Simulation summary

- TlIn7P8 (Fmm2): r2SCAN+rVV10 unit cell volume 1644 Å³, number of atoms in the cell 64
- CuAgAu2In2Al2Te8 (C2): r²SCAN cell volume V 993.4 Å³, number of atoms in the cell 32
- YGa12 (Fm-3m): PBEsol volume of the conventional unit cell 1177 Å³, number of formula units Z 4
- HgSnCl6 (R-3): r²SCAN volume of the conventional unit cell (hexagonal axes) 613.6 Å³, number of atoms in the cell 24